Crystal, Space group, Method, Remark, Result
Hf1 S3 Ta1 Te1, P3m1, r²SCAN+rVV10, -, unit cell volume 135.9 Å³; number of formula units Z 1
Br3 Cl3 Ge1 K1 Sc1, P1, DFT-r2SCAN, -, unit cell volume 285.5 Å³; number of formula units Z 1
Ni4N, P-43m, DFT-PBEsol, -, unit cell volume 51.58 Å³; number of formula units Z 1; volume per atom 10.32 Å³
Au1 F6 Sn1 Tl1, P3m1, DFT-PBE, -, unit cell volume (Z = 1) 157.3 Å³
SrPd5, P6/mmm, DFT-PBEsol, -, unit cell volume (6 atoms) 108.4 Å³; volume per atom 18.07 Å³
Hg1 K1 O4 V1, Cmcm, DFT-r2SCAN, -, unit cell volume 465.6 Å³; number of atoms in the cell 28
CsYFeS3, P21/m, r²SCAN+rVV10, -, unit cell volume 331.7 Å³; number of formula units Z 2
Co2 Fe2 Mn1 Ni1 Pd1 Pt1, R3m, DFT-PBE, -, "unit cell volume (hexagonal axes, Z = 3) 311.9 Å³"
Nb1 Rh1, Pmma, DFT-PBEsol, -, unit cell volume (4 atoms) 61.56 Å³
Ag3 Ni3 Sn2, Amm2, MACE-MPA-0 (machine-learned potential), -, unit cell volume (Z = 2) 258.7 Å³
ordered Sn₀.₂₅Si₀.₅Ge₀.₂₅O₂, P1, DFT (LDA), doubtful: it relaxed to a cell whose proportions differ from the given one's by over 8%, unit cell volume 153.8 Å³; number of atoms in the cell 12; volume per atom 12.82 Å³
Co2 Cr2 Nb1 Ta1, Imm2, DFT-PBEsol, -, unit cell volume 153.3 Å³; number of formula units Z 2